Q: What does r²SCAN+rVV10 with HSE06 band edges give for a S vacancy in rhombohedral KTbS$_2$ (R-3m, rhombohedral) (at the defect's most favorable μ limit) (remark: further charges may be stable)?
A: The energy of formation for net charge +2 with the electron chemical potential at the VBM is -3.43 eV, the energy of formation for net charge +1 with the electron chemical potential at the VBM is -1.62 eV and the energy of formation for net charge 0 with the electron chemical potential at the VBM is 1.18 eV.

Q: What does r²SCAN with HSE06 band edges give for a substitutional Al impurity at the Hf site in orthorhombic Hf$_2$N$_2$S (Immm, orthorhombic) (at the defect's most favorable μ limit) (remark: further charges may be stable)?
A: The energy of formation for net charge +3 with the electron chemical potential at the VBM is 2.48 eV, the energy of formation for net charge +2 with the electron chemical potential at the VBM is 2.80 eV, the energy of formation for net charge +1 with the electron chemical potential at the VBM is 3.74 eV and the energy of formation for net charge -1 with the electron chemical potential at the VBM is 3.44 eV.

Task: estimate the r²SCAN with HSE06 band edges result for an In vacancy in monoclinic Bi$_3$In$_5$S$_{12}$ (C2/m, monoclinic) (2c site at fractional coordinates (0, 0, 0.5), growth optimized for forming this defect) (remark: further charges may be stable).
Answer: energy of formation for net charge +1 with the electron chemical potential at the VBM 1.30 eV, energy of formation for net charge 0 with the electron chemical potential at the VBM 2.61 eV, energy of formation for net charge -1 with the electron chemical potential at the VBM 3.01 eV and energy of formation for net charge -3 with the electron chemical potential at the VBM 4.04 eV

Task: estimate the r²SCAN with HSE06 band edges result for a substitutional N impurity at the O site in garnet-type Ca$_3$Zn$_3$Te$_2$O$_{12}$ (at the defect's most favorable μ limit).
Answer: energy of formation for net charge +1 with the electron chemical potential at the VBM 2.39 eV, energy of formation for net charge 0 with the electron chemical potential at the VBM 3.74 eV and energy of formation for net charge -1 with the electron chemical potential at the VBM 6.38 eV

Q: What does r²SCAN with HSE06 band edges give for a Cu-on-Al antisite defect in 3R-cuprous aluminate (at the defect's most favorable μ limit) (remark: further charges may be stable)?
A: The energy of formation for net charge -1 with the electron chemical potential at the VBM is 1.94 eV and the energy of formation for net charge -2 with the electron chemical potential at the VBM is 5.03 eV.

Q: What does r²SCAN with HSE06 band edges give for Zn vacancy in cubic ZnIn2S4 (Fd-3m) (in the growth that favours it most) (remark: further charges may be stable)?
A: The energy of formation for net charge +4 with the electron chemical potential at the VBM is -1.75 eV, the energy of formation for net charge +2 with the electron chemical potential at the VBM is -0.13 eV, the energy of formation for net charge +1 with the electron chemical potential at the VBM is 1.23 eV, the energy of formation for net charge 0 with the electron chemical potential at the VBM is 2.35 eV and the energy of formation for net charge -2 with the electron chemical potential at the VBM is 3.46 eV.

Task: estimate the r²SCAN with HSE06 band edges result for interstitial H in CaZn(CO3)2 (R-3) (in the growth that favours it most).
Answer: energy of formation for net charge +1 with the electron chemical potential at the VBM -1.40 eV and energy of formation for net charge -1 with the electron chemical potential at the VBM 4.94 eV

Q: What does r²SCAN+rVV10 with HSE06 band edges give for a native P interstitial in orthorhombic K$_3$Na$_2$SnP$_3$ (Cmce, orthorhombic) (at the defect's most favorable μ limit) (remark: further charges may be stable)?
A: The energy of formation for net charge +2 with the electron chemical potential at the VBM is 0.60 eV, the energy of formation for net charge +1 with the electron chemical potential at the VBM is 0.75 eV, the energy of formation for net charge 0 with the electron chemical potential at the VBM is 1.26 eV and the energy of formation for net charge -1 with the electron chemical potential at the VBM is 2.77 eV.